When LiMnAs (space group No. 166) is calculated with r²SCAN, the formation energy is -0.69 eV per atom.
When Y2Be2SiO7 (space group P21) is calculated with r²SCAN, the theoretical least direct gap is 5.19 eV.
We ran PBE on EuW2B6 (space group No. 71) and found that its shear modulus is 163 GPa and its Young's modulus is 398 GPa.
We ran r²SCAN on TiNbSe4 (space group No. 10) and found that its formation energy is -1.12 eV per atom.
We ran LDA on Pb2SnS2Se (space group No. 139) and found that its lowest optical phonon at the zone centre (negative if imaginary) is 30.62 cm⁻¹.
We ran r²SCAN on Gd2OsGe (space group Amm2) and found that its magnetic moment is 0.04 μB per atom.
We ran r²SCAN on Li2HfF6 (lithium hexafluorohafnate) (space group No. 162) and found that its density is 5.20 g/cm³, its energy above competing phases is -15 meV/atom and its cohesive energy is 5.36 eV/atom.
When CaLu2Te2Br4 (space group No. 12) is calculated with DD-r²SCANH with spin-orbit coupling, the excess of the least direct gap over the band gap by DD-r2SCANH is 0.13 eV.